Computed values

Crystal, Space group, System, Theory, Remark, Result
PuCaO2I, P2_1/m, -, r²SCAN shifted to the HSE06 gap, -, photon energy hν at the 1 per micron onset of direct absorption 3.05 eV; calculated absorption onset relative to the band gap 0.05 eV; photon energy hν at the 10 per micron onset of direct absorption 3.11 eV; α_dir(589 nm) 0.00 per μm; photovoltaic efficiency limit of a 0.5 μm film from direct optical transitions 4.1 %
Re2TeSeS2, P-1, -, r²SCAN+rVV10, -, closest Re–S contact distance 2.30 angstrom; closest Re–Se contact distance 2.49 angstrom; closest Re–Te contact distance 2.75 angstrom
K3VO3Se, R3c, -, r2SCAN, -, energy above the hull (EAH) 0.0 meV/atom; cohesive energy 4.43 eV/atom; ρ_calc 2.75 g/cm^3
film of SiO2(01-11) (P3_221) on InP(110) (F-43m), -, -, r²SCAN+rVV10 with HSE06 band edges, -, VBM of SiO2 relative to InP -3.42 eV; CBM of SiO2 relative to InP 3.07 eV
Zn2MgO3, I-4m2, -2% biaxial strain in the (001) plane, LDA, -, V/N 11.3 Å^3/atom
Co3MgBiO8, R-3m, -, r²SCAN+U, -, avg. on-site spring constant k of Bi 325 N/m; avg. on-site spring constant k of Mg 170 N/m; avg. on-site spring constant k of Co 536 N/m; avg. on-site spring constant k of O 248 N/m
Ti2Rh2BiSb, Pm, -, r2SCAN, -, B_0 145 GPa
orpiment (arsenious sulfide), -, "As antisite on the S site (As_S), site 4e at 0.06 0.71 0.12, in the growth that favours it most", r²SCAN+rVV10 with HSE06 band edges, further charges may be stable, ΔE_f(q = +3) with the Fermi energy at the VBM -0.08 eV; ΔE_f(q = +2) with the Fermi energy at the VBM 0.39 eV; ΔE_f(q = +1) with the Fermi energy at the VBM 0.71 eV; ΔE_f(q = 0) with the Fermi energy at the VBM 1.19 eV; ΔE_f(q = -1) with the Fermi energy at the VBM 2.57 eV
NaInTe2O6, Pbca, on the r2SCAN structure, "r²SCAN with independent particles and HSE06's gap, where absorption reaches 1 per μm", -, calculated optical energy gap 4.59 eV
BeZn3N2O, P4/mmm, -, SevenNet-0 (machine-learned potential), -, V/N 10.3 Å^3/atom
Mn6La2BaSi6, I4/mmm, -, r2SCAN, -, d ln μ/d ln V of the magnetic moment μ 0.44; modulus of hydrostatic compression 62.1 GPa
film of VH2(111) (Fm-3m) on MgO(100) (Fm-3m), -, -, r²SCAN+rVV10, this method failed a lab check: work of separation, work of separation 0.474 J m⁻²
In2ZnAu4Ca, R-3m, -, r2SCAN, -, per-atom electron population of the occupied In(5p) states 2.6; normalized first moment of the occupied In 5p projected density of states about E_F -3.38 eV
scandium triformate, R-3c, -, r²SCAN+rVV10, -, vibrational Helmholtz free energy at 50 K 154 meV/atom; vibrational Helmholtz free energy at 100 K 152 meV/atom; vibrational Helmholtz free energy at 200 K 143 meV/atom; vibrational Helmholtz free energy at 298 K 128 meV/atom; vibrational Helmholtz free energy at 600 K 58 meV/atom; vibrational Helmholtz free energy at 1000 K -78 meV/atom
molybdic anhydride, P2/c, "wavelength: 355, thickness: 2000, diameter: 50, bias: 3, gap: HSE06, bands: semilocal", AMSET (on r²SCAN's bands), -, electron mobility in the photodiode 25.7 cm² V⁻¹ s⁻¹; μ_h (photodiode) 2.9 cm² V⁻¹ s⁻¹
Sn3In, P-6m2, -, r2SCAN, -, C_abs/V of a small sphere in water (400–700 nm) 3.9 μm²/μm³; C_abs/V of a small sphere in water (700–1350 nm) 0.84 μm²/μm³
Y2SiTe, R-3m, -, r²SCAN+rVV10, "without scattering by electrons; metallic, and in good metals electrons carry most of the heat; the lattice part leaves out scattering by electrons, so may be too high", "κ_ph,a (300 K, r2SCAN BTE) 14.68 W/m-K; lattice thermal conductivity along the b axis at room temperature (BTE, r2SCAN) 14.68 W/m-K; phonon thermal conductivity along the c axis at room temperature from r2SCAN Boltzmann transport calculations 15.92 W/m-K; average lattice thermal conductivity κ_L at room temperature without isotope scattering (Boltzmann transport equation, r2SCAN) 15.99 W/m-K; largest principal value of the r2SCAN BTE lattice thermal conductivity tensor at room temperature 15.92 W/m-K"
BaFe2(P2O7)F2, Pmmn, "(021) surface, ending in O (out of OF) over 2 O, F (out of OF) and P", r²SCAN+U, -, γ_surf 0.68 J m⁻²
CaMn2F6, P42/mnm, at 300 K, r²SCAN+U, -, frequency at 50% cumulative lattice thermal conductivity 76 cm-1; frequency at 90% cumulative lattice thermal conductivity 198 cm-1
rock-salt GeSe, Fm-3m, -, r²SCAN+rVV10, -, energy difference ΔE with respect to the Pmma phase 17.48 meV/atom
MnCu5Ge2, P4/mmm, -, r2SCAN, -, shear modulus 42.7 GPa; E-modulus 115 GPa; Poisson's ratio (μ) 0.35; ρ_calc 8.43 g/cm^3; modulus of hydrostatic compression 127 GPa; universal anisotropic index 0.23
MgSb2, Immm, -, r²SCAN+rVV10, -, elastic stiffness C11 87.5 GPa; elastic stiffness C12 22.0 GPa; elastic stiffness C13 62.4 GPa; elastic stiffness C22 142 GPa; elastic stiffness C23 13.7 GPa; elastic stiffness C33 88.7 GPa
La4Zn4Al3In, Pm, -0.75% uniaxial strain along [100], HISS, -, calculated band gap E_g 0.00 eV
Ia-3 Sc2O3(100) on Pbca HfO2(001), -, -, r²SCAN+rVV10, -, work of separation 1.90 J m⁻²; shortest interfacial contact distance 2.01 angstrom; interfacial dipole -0.681 eV